Calculated properties

Formula  Symmetry  Case  Method  Remark  Result
Sr2Hf2ZrO8  C2/m, #12  at the lattice parameters of Ba2Hf2ZrO8  GGA-PBEsol  -  harmonic mean of the directional hole effective masses 2.840 mₑ
Sr3Ca5Ni2S12  R32  -1.6% biaxial strain in the (11-20) plane  PET-OMAD-S (machine-learned potential)  -  strain energy 3.209 meV per atom; mean biaxial stress (tension positive) -1.561 GPa
ordered Mg0.4Cd0.6S0.2Te0.8  Cm, #8  Sb incorporated on the Mg sublattice, site fraction 1/6  SOGGA  doubtful: it includes the strain energy of another functional's geometry  ΔE_sub 3.10 eV
ordered Sc2AsTe0.5Se0.5  P2/m, #10  -  r²SCAN  -  Drude plasma energy ħΩ_p 3.79 eV; Fermi velocity vF (rms) 5.14 ×10⁵ m/s; ρ·λ 18.3 ×10⁻¹⁶ Ω m²; plasma frequency along the direction where it is lowest 3.04 eV; ħω_p (max) 4.16 eV; resistivity–mean free path product along the best axis 15.3 ×10⁻¹⁶ Ω m²
Pd5PtSn4  Immm, #71  -  r²SCAN  -  imaginary part of the dielectric constant due to interband transitions at 0.5 eV 68; imaginary part of the dielectric constant due to interband transitions at 0.75 eV 43; imaginary part of the dielectric constant due to interband transitions at 1 eV 30; imaginary part of the dielectric constant due to interband transitions at 1.25 eV 24; imaginary part of the dielectric constant due to interband transitions at 1.5 eV 19; imaginary part of the dielectric constant due to interband transitions at 2 eV 18
PtO2 (110) on PbSe (100)  -  -  r2SCAN+rVV10 with HSE06 band edges  -  valence band offset (PtO2 relative to PbSe) -1.23 eV
HfTi2Ga  Pmmm, #47  -  GAM  -  frequency of the lowest Γ-point optical mode (negative values denote imaginary frequencies) 127.6 cm-1
PtS2Cl6  P-1, #2  pressure: 4 GPa  r2SCAN+D3(BJ)  -  frequency of the lowest Γ-point optical mode (negative values denote imaginary frequencies) 74.09 cm-1
BaLa2PtO5  P4/mbm, #127  -  r²SCAN  -  rms displacement of O along c at 298 K 0.095 Å; u_rms,⊥c(O, 298 K) 0.102 Å
MgCu4Sn-type NdMgNi4  -  -  r²SCAN  4f levels left out  calculated VBM–CBM gap 0.00 eV
Fr2KMn2F7  I4/mmm, #139  -  HSE  -  calculated VBM–CBM gap 4.69 eV
B6PAs3Sb2  P3m1, #156  Si incorporated on the As sublattice (site 1 of 3), site fraction 1/12  r²SCAN  -  ΔE_sub 0.62 eV
ZrC (100)/1L-InSe  -  -  r2SCAN+rVV10  -  unrelaxed work of separation W_sep 0.552 J m-2; sheet-to-surface distance 2.971 Å; WF of the contact 4.124 eV; VL shift on addition of the two-dimensional layer 0.085 eV
Sr6HfSe8  Fm-3m, #225  -  r²SCAN  -  mass density 4.68 g/cm3; energy relative to competing phases 14 meV per atom; cohesive energy 4.69 eV per atom
CoIn3  P4_2/mnm, #136  -  r²SCAN  doubtful: the average over energy may be far from the value at the Fermi level itself, and can even change the other way  electronic DOS in a window of about ±0.4 eV centered on the Fermi energy 0.412 states/eV per atom
Ni0.75Mn0.25WO4  P2/c  random alloy  r2SCAN+U  -  cell volume per atom 10.9 Å3/atom
Ca2AuN  R3m  on the lattice of Sr2AuN  optB86b-vdW  -  calculated VBM–CBM gap 0.49 eV
Sc3NiCu2  Cmmm, #65  -  HSE  -  bulk elastic modulus 96 GPa
Ca3AsP  R3c, #161  -  HSE  -  calculated Eg (direct) 2.02 eV
wolframite NiWO4  -  Au incorporated on the Ni sublattice, site fraction 1/4  optPBE-vdW  not the ground state; doubtful: the moment doesn't fit the electron count, so bands are partly filled on this k-mesh  M_tot per cell 1.817 μ_B; largest single-site spin moment (m_max) 1.536 μ_B
Mg2CuAl  P4mm  -  r²SCAN  -  electric field gradient Vzz at Cu 0.78 ×10²¹ V/m²; (Vxx − Vyy)/Vzz at the Cu site 0.00; modulus of the copper nuclear quadrupole coupling e²Qq/h 4.15 MHz; highest nuclear quadrupole resonance frequency of copper 2.07 MHz; electric field gradient Vzz at Al -0.16 ×10²¹ V/m²; (Vxx − Vyy)/Vzz at the Al site 0.00
La3AlO6  Cmc2_1, #36  -  r²SCAN  -  stiffness matrix element C11 195 GPa; stiffness matrix element C12 73.2 GPa; stiffness matrix element C13 91.5 GPa; stiffness matrix element C22 189 GPa; stiffness matrix element C23 93.4 GPa; stiffness matrix element C33 234 GPa
Fr2RbScBr6  Fm-3m  -  r2SCAN+rVV10 shifted to the HSE06 gap  -  absorption threshold for vertical transitions at α = 10 μm⁻¹ 5.09 eV; absorption coefficient at 589 nm from direct transitions 0.00 per μm; ideal solar cell efficiency η (thickness L = 0.5 μm, direct absorption) 0.0 %
Cd2B2O5  P-1, #2  Mn incorporated on the Cd sublattice, 2i site at (0.25, 0.78, 0.63)  r2SCAN with HSE06 band edges  -  0–0 transition energy for hole capture starting from charge state 0 2.29 eV